Computed values

BiMg2O2(PO4) (space group Cmcm, orthorhombic) was studied in GW (G0W0@r2SCAN), where its calculated minimum direct band gap equals 6.12 eV, its VBM quasiparticle weight Z equals 0.77, its QP renormalization factor Z_CBM equals 0.85, its calculated fundamental gap including spin–orbit effects equals 5.68 eV and its calculated spin-orbit-corrected direct band-gap energy equals 5.68 eV. UO2Br2 (space group Pnma, orthorhombic) was studied in HSE06, where its calculated minimum direct band gap equals 2.65 eV, its calculated fundamental gap including spin–orbit effects equals 2.26 eV and its calculated spin-orbit-corrected direct band-gap energy equals 2.26 eV. MgCr2O6 (space group C2/m, monoclinic) was studied in r2SCAN+U, where its calculated minimum direct band gap equals 1.37 eV. ZrSeS (space group P3m1) (on the r2SCAN+rVV10 structure) was studied in TASK, where its calculated minimum direct band gap equals 1.99 eV. Within HSE06, Na2Mg3(SO4)3(OH)2·4H2O (space group Cmc21, orthorhombic) is found to have a calculated minimum direct band gap of 7.01 eV and a calculated fundamental gap including spin–orbit effects of 6.97 eV. C12H25NO5 (space group P1, triclinic) was studied in HSE06, where its calculated minimum direct band gap equals 6.69 eV and its calculated fundamental gap including spin–orbit effects equals 6.51 eV. Within HSE06, MgB2O(OH)6 (space group P42/n, tetragonal) is found to have a calculated minimum direct band gap of 7.67 eV and a calculated fundamental gap including spin–orbit effects of 7.60 eV. Within HSE06, AcH(CN2) (space group Cmcm, orthorhombic) is found to have a calculated minimum direct band gap of 4.62 eV, a calculated fundamental gap including spin–orbit effects of 4.49 eV and a calculated spin-orbit-corrected direct band-gap energy of 4.55 eV. TlP5 (space group Pmc21, orthorhombic) was studied in HSE06, where its calculated minimum direct band gap equals 1.88 eV. RbLaCuO3 (space group C2/m, monoclinic) was studied in r2SCAN+U, where its calculated minimum direct band gap equals 1.79 eV. Within HSE06, GaAlS3 (space group Cmc21, orthorhombic) is found to have a calculated minimum direct band gap of 3.65 eV and a calculated fundamental gap including spin–orbit effects of 3.50 eV. Within r2SCAN+rVV10, PdGa2Se4 (space group Pnnm, orthorhombic) is found to have a calculated minimum direct band gap of 1.86 eV. LiScBr4 (space group P2/m, monoclinic) was studied in HSE06, where its calculated minimum direct band gap equals 3.63 eV, its calculated fundamental gap including spin–orbit effects equals 3.46 eV and its calculated spin-orbit-corrected direct band-gap energy equals 3.46 eV. SrPbTeO6 (space group P-31c, trigonal) was studied in HSE06, where its calculated minimum direct band gap equals 3.39 eV, its calculated fundamental gap including spin–orbit effects equals 3.35 eV and its calculated spin-orbit-corrected direct band-gap energy equals 3.40 eV. Pr2H2SeS (space group P-3m1, trigonal) was studied in r²SCAN (remark: 4f levels left out), where its calculated minimum direct band gap equals 2.46 eV. Ac2CdTcO6 (space group C2/m, monoclinic) was studied in HSE06, where its calculated minimum direct band gap equals 3.40 eV.